orthorhombic TiAg2SeTe2 in Cmc21 by PET-OMat-S (machine-learned potential) => unit-cell volume (Z = 4) 720.0 Å³
SnO in Pbcm by rev-vdW-DF2 => unit-cell volume (8 atoms) 145.3 Å³
ErAlSi2 in P-3m1 by HISS => unit-cell volume (Z = 2) 152.4 Å³
orthorhombic Bi2OS2 in Pnma by r2SCAN+D4 => volume of the conventional unit cell 475.6 Å³, number of atoms in the cell 20, volume per atom 23.78 Å³
monoclinic Hf2MnCaSe6 in C2/m by r2SCAN+rVV10 => conventional cell volume (Z = 2) 514.4 Å³, volume per atom 25.72 Å³
orthorhombic LaMgNS in Pmc21 by r²SCAN => volume of the conventional unit cell 158.8 Å³, number of atoms in the cell 8
monoclinic AgAu3Pd2 in C2/m by SevenNet-0 (machine-learned potential) => cell volume V 205.8 Å³, number of atoms in the cell 12
orthorhombic AuAgCs2Cl4F2 in Fmmm by SevenNet-l3i5+D3(BJ) (machine-learned potential) => volume of the unit cell (Z = 4) 1079 Å³
orthorhombic ordered Mg0.5Zn0.5Te in Pmn21 by MACE-MPA-0 (machine-learned potential) => unit cell volume (8 atoms) 258.2 Å³
CdZn2SSe2 in C222 by PET-OMat-S (machine-learned potential) => unit cell volume 262.0 Å³, number of atoms in the cell 12
cubic ordered BaCd0.5Zn0.5 in Fm-3m by r2SCAN+rVV10 => volume of the unit cell 561.6 Å³, number of atoms in the cell 16
B1 ThC by PET-OMat (a learned potential that was trained on PBE), at its own relaxed structure and not DFT's => volume of the unit cell (Z = 4) 153.4 Å³, volume per atom 19.17 Å³
Li2La2Si3O10 in I4/mmm by MACE-MPA-0 (machine-learned potential) => unit cell volume 363.3 Å³, number of atoms in the cell 34
Ti2MoNi in P4/mmm by HSE06 => cell volume (4 atoms) 58.24 Å³
monoclinic CaMgBa2Se4 in P2/m by SevenNet-l3i5 (machine-learned potential) => volume of the conventional unit cell (8 atoms) 239.3 Å³
In2BAs3 in Cm by PET-OMAD-S (machine-learned potential) => volume of the unit cell (12 atoms) 269.7 Å³, volume per atom 22.48 Å³
tetragonal NiCo3Zr8 in P422 by GGA-PBEsol => conventional cell volume (12 atoms) 211.3 Å³, volume per atom 17.61 Å³
cubic HfOS in P213 by SCAN => volume of the unit cell 179.8 Å³, number of atoms in the cell 12
MgGa2SSe3 in P1 by GGA-PBEsol => unit cell volume (7 atoms) 170.3 Å³
tetragonal AlCsF4 in P4/mmm by GGA-PBEsol => conventional cell volume (6 atoms) 90.29 Å³
orthorhombic Nb2NaO4 in Pbcm by r²SCAN => unit cell volume (Z = 4) 360.9 Å³
monoclinic GaAlIn4As4Sb2 in C2 by PET-MAD-S 1.6+D3(BJ) (machine-learned potential) => volume of the unit cell (Z = 2) 675.1 Å³, volume per atom 28.13 Å³
tetragonal Al2PBi in I-42d by GGA-PBEsol => unit cell volume 406.4 Å³, number of formula units Z 4, volume per atom 25.40 Å³
orthorhombic AlAgO2 by r²SCAN => unit-cell volume (16 atoms) 203.7 Å³